[r2SCAN+rVV10] C3H6K2N10O4 (#2): hole mass (along a) = 3.7 m_e, hole mass (at 13° from the normal to the ac plane) = 34 m_e
[HSE06 + SOC] BiInSe3 (Cmc21), electrons: highest power factor over relaxation time (with a coefficient of at least 100 microvolt per K, 300 K) = 2.4 ×10¹⁰ W/(m K² s), highest power factor over relaxation time (with a coefficient of at least 100 microvolt per K, 600 K) = 17 ×10¹⁰ W/(m K² s)
[r2SCAN+D3] perovskite potassium cobalt fluoride (#221) (remark: the highest of several; with PBEsol+U's ε∞): LO phonon at Γ = 528 cm⁻¹
[r2SCAN meta-GGA] GaPd2Mg2Sc (#26): field gradient Vzz (Sc) = 1.44 ×10²¹ V/m², field gradient's asymmetry (Sc) = 0.90, quadrupole coupling size (Sc) = 7.68 MHz, highest NQR line (Sc) = 1.50 MHz, field gradient Vzz (Ga) = -2.17 ×10²¹ V/m², field gradient's asymmetry (Ga) = 0.87
[r2SCAN+rVV10] K2SHI (#11): mean electron effective mass = 0.38 m_e
[r2SCAN meta-GGA] CoDy2Si2 (#12): net moment without 4f moments = 0.00 μB per formula unit
[r2SCAN+rVV10] cubic InP (110)/monoclinic ScTaO4 (110) stack: work of separation = 0.587 J/m², shortest distance across = 2.09 Å, interface dipole = 0.481 eV
[r2SCAN+rVV10] La4N2Te2S (#12): elastic constant (C11) = 94.6 GPa, elastic constant (C12) = 37.4 GPa, elastic constant (C13) = 27.4 GPa, elastic constant (C22) = 112 GPa, elastic constant (C23) = 40.1 GPa, elastic constant (C33) = 105 GPa
[r2SCAN+rVV10] Th4GeTe4 (#12): interband ε2 (3 eV) = 8.1, interband ε2 (5 eV) = 9.5
[r2SCAN meta-GGA] SrNiIrAl5 (Imm2): elastic constant (C11) = 145 GPa, elastic constant (C12) = 53.0 GPa, elastic constant (C13) = 34.1 GPa, elastic constant (C22) = 181 GPa, elastic constant (C23) = 58.8 GPa, elastic constant (C33) = 121 GPa
[r2SCAN+rVV10] Ge3As2Se6 (#166): electron density of states mass = 1.2 m_e, effective density of conduction states at 300 K = 3.1e+19 per cm³, distance to the next conduction band = 0.11 eV, hole mass = 0.30 m_e, hole density of states mass = 1.3 m_e, effective density of valence states at 300 K = 3.7e+19 per cm³
[r2SCAN meta-GGA] Pd12TaY3 (#123), helium in an interstitial position (He_{i}): change of the cell's net moment with one He atom added = 0.00 μB
[r2SCAN meta-GGA] Pd2NiVAs2 (#26): volume = 15 Å³/atom
[HSE06 hybrid DFT] quadruple perovskite Mn4Cu3PrO12 (remark: 4f levels left out): calculated gap of one spin = 3.33 eV
[r2SCAN shifted to the HSE06 gap] PtGeTe (Pca21): refractive index at long wavelengths = 4.90, electronic permittivity = 24.0, refractive index at 589 nm = 5.47, birefringence at long wavelengths = 0.113, birefringence at 589 nm = 0.326, onset of direct absorption at 1 per μm = 0.90 eV
[HSE06 hybrid DFT] Nd4Na5Si4O16F (#82), fluorine-on-oxygen antisite defect (F_{O}), site 8g at 0.2 0.77 0.05 (remark: 4f levels left out): transition level above valence band (+1/-1) = 5.13 eV, transition level below conduction band (+1/-1) = 1.19 eV